DFT results

[r2SCAN] Al3V8(BO3)11 (space group R32): formation energy = -2.70 eV per atom
[r²SCAN+rVV10] gamma-ammonium bromide (space group No. 129): electron effective mass = 0.35 electron masses
[r²SCAN+rVV10] orthorhombic La₂SeS₂ (space group No. 36): distance to the next valence band = 0.50 eV
[HSE06] chalcopyrite silver selenogallate: complexity factor of the electrons in HSE06 = 0.9, electron mass in HSE06, in the lightest direction = 0.12 mₑ, electron mass in HSE06, in the heaviest direction = 0.13 mₑ, least vertical distance from the electrons' band to the next, near its edge, in HSE06 = 1.85 eV, assured complexity factor of the electrons in HSE06 = 0.9, assured density-of-states mass of the electrons in HSE06 = 0.12 mₑ